DFT results

Within rVV10, L12 FeCu3 (space group Pm-3m) (remark: not the ground state) is found to have a net magnetic moment of 0.65 μB per atom.

Within DFT (r2SCAN), Sc3Au2Zn9 (space group Immm) is found to have an interband ε2 (3 eV) of 10 and an interband ε2 (5 eV) of 8.0.

Ag2ZnGeS2Se2 (space group Fmm2) was studied in PET-OMat-S (machine-learned potential), where its formation energy equals -0.33 eV per atom.

K2Sn3Br8 (space group C2/m) was studied in r²SCAN with spin–orbit coupling, where its valence spin splitting equals 0.00 meV, its valence spin splitting coefficient α equals 0.00 eV Å, its conduction spin splitting equals 0.00 meV and its conduction spin splitting coefficient α equals 0.00 eV Å.